Computed values

| formula | symmetry | case | theory | remark | result |
|---|---|---|---|---|---|
| GaBaF6 | R-3m | - | HSE06 hybrid DFT | - | largest unsigned sphere-projected magnetic moment among fluorine sites 0.17 Bohr magnetons |
| Al5AgSe8 | P-42m | - | DD-RSH-CAM with spin-orbit coupling | - | calculated band gap 2.8 eV |
| Tb2S3 | Pnma | - | r2SCAN meta-GGA | - | average phonon frequency of the Tb atoms 110 cm-1; average phonon frequency of the S atoms 240 cm-1 |
| W3Pt2N | P4132 | - | r2SCAN meta-GGA | - | interband imaginary permittivity ε″ at 3 eV 24; interband imaginary permittivity ε″ at 5 eV 11 |
| ZnAl2Te2Se2 | C2 | - | r2SCAN+rVV10 | - | bulk modulus 41.6 GPa |
| Al2Cu3Pt3 | Pmmm | - | r2SCAN meta-GGA | metallic, and in good metals electrons carry most of the heat | K/G 2.43; P-wave velocity VP 4.89 km/s; transverse sound velocity 2.52 km/s; mean acoustic wave velocity 2.82 km/s; Debye temperature 354 K; κ_min 0.98 W m⁻¹ K⁻¹ |
| OsRbTeO6 | P312 | - | r2SCAN meta-GGA | - | principal component of the electric field gradient at the oxygen site 9.26 ×10²¹ V/m²; asymmetry parameter η of the O EFG tensor 0.79; magnitude of the O quadrupole coupling constant 5.73 MHz; highest pure quadrupole resonance frequency of oxygen 1.57 MHz |
| amorphous Al0.48La0.34Hf0.18O0.67N0.62 | - | - | r2SCAN+rVV10 | a learned potential made the glass | ρ 5.740 g/cm3; E 117.719 GPa; average coordination number of the cations 5.129; bond length averaged over all bonds 2.202 Å; formation energy per atom -2.500 eV per atom |
| ZnRh2Ba2 | R-3m | +1.6% biaxial strain in the (10-10) plane | vdW-DF-C09 | - | mean density of states in a window of roughly ±0.2 eV centred on EF 0.951 states/eV per atom |
| ScZr2N2 | R-3m | (01-15) surface | r2SCAN+rVV10 | - | WF 3.2 eV |
| SrBa2S3 | P-3m1 | - | r2SCAN+rVV10 | - | rms thermal displacement of Ba atoms parallel to c at 298 K 0.098 Å; rms displacement of Ba perpendicular to c at 298 K 0.096 Å; rms thermal displacement of Sr atoms parallel to c at 298 K 0.095 Å; rms displacement of Sr perpendicular to c at 298 K 0.098 Å; rms thermal displacement of S atoms parallel to c at 298 K 0.101 Å; rms displacement of S perpendicular to c at 298 K 0.101 Å |
| Au2Ta | P6/mmm | - | PET-OMAD-S (machine-learned potential) | - | frequency of the lowest Γ-point optical mode (negative values denote imaginary frequencies) 44.64 cm-1 |
| Al2CaTe4 | P4/nbm | native Te interstitial | r2SCAN+rVV10 with HSE06 band edges | - | zero-phonon transition energy for hole capture by the q = +1 defect 1.12 eV; reorganisation energy λ for hole capture by a centre of charge +1 0.50 eV; mean energy of the phonons coupled to hole capture by a centre of charge +1 16 meV; lower bound on the Huang–Rhys factor S for hole capture in charge state +1 31.7; classical barrier for nonradiative hole capture in charge state +1 0.19 eV; luminescence band maximum for radiative capture of a hole by the defect with charge +1 0.62 eV |
| Ti2SbS | R3m | neutral native Sb interstitial, 52-atom cell, from the pure elements | SevenNet-0 (machine-learned potential) | - | formation energy E_f 3.1 eV |
| Bi6Au2PdNi | P21/c | - | r2SCAN+rVV10 | - | plasma frequency 3.86 eV; vF,rms 5.58 ×10⁵ m/s; product of resistivity and mean free path 19.7 ×10⁻¹⁶ Ω m²; smallest principal plasma frequency 3.62 eV; maximum plasma frequency 4.13 eV; ρλ product along the best axis 17.8 ×10⁻¹⁶ Ω m² |
| SrMnSbF | P4/nmm | - | PBEsol+U | - | static dielectric constant ε0 16 |